r2SCAN predicts that trigonal PbAlTeO6 (P-31c, no. 163) has a R(450 nm) of 21 %, a R(550 nm) of 15 %, a R(633 nm) of 13 % and a R(650 nm) of 13 %.
r2SCAN predicts that La on Al's site next to a vacancy of Al in alpha-Al2O3 (R-3c) (remark: La_Al–v_Al(+2) can rearrange into a lower defect; the host may rearrange around La_Al–v_Al(+2); La_Al–v_Al can rearrange into a lower defect; the host may rearrange around v_Al(+1); v_Al can rearrange into a lower defect) has a complex binding energy (energy cost of separating the pair) for La_Al[+1] + V_Al[+1] → (La_Al–V_Al)[+2] of 1.24 eV.